First-principles data

| Compound | Space group | Functional | Result |
|---|---|---|---|
| Gd₂YNiPt₂Sn₃ | Amm2 | r2SCAN | sizes of spin moments (with spin-orbit coupling, Gd) 7.05 μB |
| CsNaSbCl₆ | P312 | r2SCAN+rVV10 | sizes of spin moments (with spin-orbit coupling, Sb) 0.19 μB |
| CaAcOsO6 | P312 | r2SCAN | sizes of spin moments (with spin-orbit coupling, Os) 0.42 μB; net spin moment (with spin-orbit coupling) 0.93 μB per formula unit |
| Ta₂WTe₂Se₄ | P3m1 | r2SCAN+rVV10 | sizes of spin moments (with spin-orbit coupling, Ta) 0.31 μB; net spin moment (with spin-orbit coupling) 1.18 μB per formula unit |
| CuMgPtO₄ | Imma | r2SCAN+U | sizes of spin moments (with spin-orbit coupling, Cu) 0.69 μB |
| CsGdZnPo₃ | Cmcm | r2SCAN+rVV10 | sizes of spin moments (with spin-orbit coupling, Gd) 7.00 μB |
| MnCu₂Au₆ | C2/m | r2SCAN | sizes of spin moments (with spin-orbit coupling, Mn) 4.19 μB |
| SbP₄O₁₂ | C2/c | r2SCAN | sizes of spin moments (with spin-orbit coupling, Sb) 0.20 μB |